First-principles data

Task: estimate the LDA+U result for Sn2NiF6 (space group P-3) (no spin) (remark: doubtful: it includes the strain energy of another functional's geometry).
Answer: energy relative to the ferromagnetic start 2666 meV per Ni atom